First-principles data

YHf$_{3}$N$_{4}$ [Cmmm] by r²SCAN -> unit-cell volume 195.2 Å³, number of formula units Z 2, volume per atom 12.20 Å³
low-temperature monoclinic BaBiO$_{3}$ [P2$_{1}$/c] by r²SCAN -> unit cell volume 331.4 Å³, number of formula units Z 4
GeP2S6 [R3] by r²SCAN+rVV10 -> cell volume V (hexagonal axes, 27 atoms) 573.5 Å³, volume per atom 21.24 Å³
Ac$_{2}$ZnSn [Fm-3m] by r²SCAN -> volume of the unit cell (Z = 4) 518.5 Å³
GeSiP$_{2}$ [P3m1] by rVV10 -> unit cell volume 94.81 Å³, number of formula units Z 1
YMgPt$_{2}$Sb$_{2}$ [P-4m2] by r²SCAN -> cell volume V (Z = 1) 134.7 Å³
CoAgInSb [P2/m] by PBEsol -> unit-cell volume 153.7 Å³, number of formula units Z 2
MgP$_{2}$O$_{6}$ [P-31m] by SevenNet-0 (machine-learned potential) -> cell volume V 77.43 Å³, number of atoms in the cell 9
Ca3GdAgPd11O16 [Cm] by r²SCAN -> cell volume 781.4 Å³, number of formula units Z 2, volume per atom 12.21 Å³
InGaSb$_{2}$ [P3m1] by RPBE -> unit-cell volume 137.0 Å³, number of formula units Z 1
Ca$_{4}$GdO(BO$_{3}$)$_{3}$ [Cm] by AM05 -> volume of the conventional unit cell (36 atoms) 448.6 Å³
RbKLi$_{2}$Se$_{2}$ [P4mm] by PBEsol+D3(BJ) -> unit-cell volume (6 atoms) 140.6 Å³, volume per atom 23.43 Å³
Ca$_{2}$CuAuN [P4/mmm] by r²SCAN+rVV10 -> unit cell volume 90.40 Å³, number of formula units Z 1
MgSiN$_{2}$ [P3m1] by PET-MAD-S 1.6 (machine-learned potential) -> unit cell volume 43.19 Å³, number of formula units Z 1
Ca2AsBr [R-3m] by PBEsol+D3 -> volume of the conventional unit cell (hexagonal axes) 317.7 Å³, number of atoms in the cell 12, volume per atom 26.47 Å³
NaBr3 [P-1] by PBEsol (remark: doubtful: it relaxed to a cell whose proportions differ from the given one's by over 8%) -> volume of the unit cell 264.2 Å³, number of atoms in the cell 8, volume per atom 33.03 Å³
Au$_{3}$Ag [Pmm2] by PET-OMat-S (machine-learned potential) -> unit cell volume 71.69 Å³, number of atoms in the cell 4
ordered Mg$_{0.5}$Zn$_{1.5}$Pd [C2/m] by r²SCAN -> unit cell volume 351.8 Å³, number of atoms in the cell 24, volume per atom 14.66 Å³
Sc$_{2}$Ti$_{3}$Ir [R-3m] by PBEsol -> cell volume (hexagonal axes) 325.6 Å³, number of formula units Z 3
LaCoGeSi2 [I4mm] by r²SCAN -> cell volume (Z = 2) 173.4 Å³
MoNTe [P4/nmm] by r²SCAN+rVV10 -> unit cell volume (6 atoms) 107.0 Å³, volume per atom 17.84 Å³
LiBI$_{4}$ [I-4] by r²SCAN+rVV10 -> unit cell volume 417.1 Å³, number of atoms in the cell 12
Pt$_{3}$Au$_{2}$Ga$_{2}$ [R-3m] by r²SCAN -> conventional cell volume (hexagonal axes, Z = 3) 347.3 Å³
RbZnP [P-6m2] by r²SCAN -> unit cell volume (Z = 1) 78.27 Å³, volume per atom 26.09 Å³